Simulation summary

ZnAlSbTe (R3m) was studied in r²SCAN+rVV10, where its hydrogenic donor binding energy equals 17.0 meV, its hydrogenic donor radius equals 38.3 angstrom and its static dielectric constant for point-charge screening equals 11.1.